Simulation summary

Formula	Symmetry	Functional	E_f [eV/atom]
orthorhombic As2Fe2Sr	No. 69	PBE	-0.6
LiCu3S8	P-4	r2SCAN	-0.3